{"formula": "Mn5NiCo6", "sg": "Cmmm, orthorhombic", "xc": "MEAM (force field)", "cell volume V [Å³]": 271.8, "number of atoms in the cell": 24}